First-principles data

formula & symmetry & case & method & Sommerfeld coefficient γ [mJ/(mol K²)] & experiment \\
\hline
Ni2PtAl3 & P3m1 & +1% biaxial strain in the (10-10) plane & PBEsol+DMFT & 8.208 & - \\
Co3Ge & Pm-3m & - & PBEsol+DMFT & 48.56 & - \\
Ag2Co3Cu2 & C2/m & - & PBEsol+DMFT & 83.09 & - \\
N2TiY & R-3m & lattice fixed to that of YHfN2 & PBEsol+DMFT & 4.196 & - \\
tetragonal Mo2B & I4/mcm & - & PBEsol+DMFT & 6.246 & Sommerfeld coefficient = 8.52 mJ/(mol K²) \\
PdTi2Zn & I4/mmm & - & PBEsol+DMFT & 13.204 & - \\
Hf2NbMn3 & R-3m & - & PBEsol+DMFT & 52.692 & - \\
CoPd2Zn & P4mm & (001) in-plane biaxial strain of -0.75% & PBEsol+DMFT & 84.80 & - \\
L12 Co3Ta & - & - & PBEsol+DMFT & 11.492 & - \\
CoTe & P4/nmm & - & PBEsol+DMFT & 8.666 & - \\
NiAgSe3 & C2/m & (010) surface, 11.6 Å film & PBEsol+DMFT & 13.845 & - \\
CoHfSc & Ima2 & - & PBEsol+DMFT & 8.211 & - \\
V4CuTe8 & F-43m & (001) surface, 5.4 Å film & PBEsol+DMFT & 165.8 & - \\
Ge2Ni2Y & I4/mmm & - & PBEsol+DMFT & 8.945 & - \\
Ag2BiIn5Ni2 & P3m1 & (0001) in-plane biaxial strain of +1.5% & PBEsol+DMFT & 12.10 & - \\
FPdSe2 & C2221 & uniaxial strain ∥ [100]: +1% & PBEsol+DMFT & 4.772 & - \\
C3HfNbTa & P3m1 & (11-20) in-plane biaxial strain of +1.2% & PBEsol+DMFT & 4.242 & - \\
Ni9ScY2 & R-3m & pressure: 3 GPa & PBEsol+DMFT & 42.66 & - \\
Fe2OsP4Ru & Pm & - & PBEsol+DMFT & 12.848 & - \\
MoNbW5 & Cm & - & PBEsol+DMFT & 5.887 & - \\
Ir3V & Pm-3m & - & PBEsol+DMFT & 5.560 & - \\
CoPrSi & P4/nmm & - & PBEsol+DMFT & 8.802 & - \\
GeMn3 & Pm-3n & - & PBEsol+DMFT & 46.92 & GeMn3 (phase not stated): Sommerfeld coefficient = 22.48 mJ/(mol K²) (single crystal, fit over 2-15 K, low-temperature specific heat) \\
CuMo2Pt & Pmm2 & - & PBEsol+DMFT & 6.432 & - \\